{"compound": "YMo3(BO3)4", "space_group": "R32", "system": "double counting: following, bands: r2scan, kelvin: 600", "method": "r2SCAN+DMFT at 600 K", "magnetic ions' share of the states at the poorer edge of the gap by DMFT, taken as 0 if there is no gap or a wide band sets it [%]": 85}
{"compound": "Mg2VO3", "space_group": "P-3m1, no. 164", "system": "u: 3.1, double counting: following, bands: r2scan, kelvin: 600", "method": "r2SCAN+DMFT at 600 K with U = 3.1 eV", "magnetic ions' share of the states at the poorer edge of the gap by DMFT, taken as 0 if there is no gap or a wide band sets it [%]": 93}
{"compound": "Li2MgFeO4", "space_group": "C222_1, no. 20", "system": "double counting: following, bands: pbesol, kelvin: 600", "method": "PBEsol+DMFT at 600 K", "magnetic ions' share of the states at the poorer edge of the gap by DMFT, taken as 0 if there is no gap or a wide band sets it [%]": 38}
{"compound": "CrNb14N15", "space_group": "P-62m, no. 189", "system": "double counting: following, bands: pbesol, kelvin: 600", "method": "PBEsol+DMFT at 600 K", "magnetic ions' share of the states at the poorer edge of the gap by DMFT, taken as 0 if there is no gap or a wide band sets it [%]": 0.00}